Calculated properties

crystal  symmetry  case  theory  remark  result
C5H5Cl2CuNO  P21/c  -  r2SCAN+rVV10  -  ratio of bulk to shear moduli (K/G) 1.99; P-wave velocity V_P 3.33 km/s; speed of sound (transverse waves) 1.83 km/s; mean sound velocity v_m 2.04 km/s; Debye characteristic temperature 265 K; minimum lattice thermal conductivity κ_min 0.74 W m⁻¹ K⁻¹
Na6CoSe4  P63mc  (10-10)-oriented surface, Na termination above 2 Na, from the bulk band edges  DFT-HSE06  -  E_vac − E_VBM 4.22 eV
Ho2S3  Pnma  -  DFT-r2SCAN  -  F_vib(50 K) 35 meV atom⁻¹; F_vib(100 K) 31 meV atom⁻¹; F_vib(200 K) 14 meV atom⁻¹; F_vib(298 K) -14 meV atom⁻¹; F_vib(600 K) -141 meV atom⁻¹; F_vib(1000 K) -368 meV atom⁻¹
Cs2NaGeCl5  Cmc21  -  r2SCAN+rVV10  -  theoretical E_g^dir 2.76 eV
Sr6P3O2  I4/mmm  -  r2SCAN+rVV10  -  theoretical band gap 0.00 eV
delafossite AgRhO2  -  C(O), growth conditions giving the lowest defect formation energy  r2SCAN with HSE06 band edges  further charges may be stable  formation energy with the Fermi level at midgap 4.09 eV
GeB3  Imma  -  r2SCAN with spin–orbit coupling  -  carrier concentration n = p in the undoped material at 900 K 2.8e+15 cm^-3
Cs2HgTiS4  Fddd  -  r2SCAN+rVV10  -  conduction-band effective mass 9.90 m_e
BaSi  Cmcm  -  DFT-r2SCAN  -  incompressibility 35 GPa
Ti2Te  P4/nmm  -  r2SCAN+rVV10  -  volume per atom 21.5 Å^3/atom
YBi12O20  I23  -  DFT-r2SCAN  -  volume per atom 16.1 Å^3/atom
Ba2Ag2AsP  P-6m2  at 600 K  r2SCAN+rVV10  -  a-axis κ_ph within one 100 nm crystallite 1.3 W m⁻¹ K⁻¹; κ_L along b in a single 100 nm grain 1.3 W m⁻¹ K⁻¹; phonon thermal conductivity in the c direction inside one 100 nm grain 1.1 W m⁻¹ K⁻¹
KAgCO3  Pcca  neutral O interstitial, 24-atom cell  DFT-r2SCAN  -  theoretical width of the largest electronic gap close to E_F 1.277 eV; theoretical energy gap between occupied and unoccupied states 0.350 eV
CuGaF4  P-43m  under 4 GPa pressure  DFT-r2SCAN  doubtful  lattice parameter a 4.351 Å; mass density 4.219 g/cm^3; mean nearest-neighbor separation 1.817 Å; ⟨d_NN⟩ (Ga site, 4-fold coordination) 1.783 Å
Li3Ni2(CO3)4  P1  -  r2SCAN+U shifted to the HSE06 gap  -  theoretical onset–gap separation (E_onset − E_gap) 0.01 eV; 589 nm absorption coefficient due to k-conserving transitions 0.00 per μm; maximum theoretical PV efficiency for a 0.5-micrometer-thick absorber (direct absorption only) 13.2 %
Ba6NiAu3  P21/c  -  DFT-r2SCAN  -  ω_p 1.81 eV; root mean square (RMS) electron velocity on the Fermi surface 2.82 ×10⁵ m/s; product of electrical resistivity ρ and carrier mean free path λ 44.9 ×10⁻¹⁶ Ω m²; minimum plasma frequency 1.55 eV; largest principal plasma frequency 2.11 eV; best-axis ρλ 35.5 ×10⁻¹⁶ Ω m²